Compound, Space group, System, Functional, Reflectance at 589 nm [%], Refractive index at 589 nm, Extinction coefficient at 589 nm, Refractive index at 193 nm, Extinction coefficient at 193 nm
GaAlNBi, #31, fixed GaAlNSb cell, rev-vdW-DF2, 55.66, 2.321, 3.148, 1.239, 2.025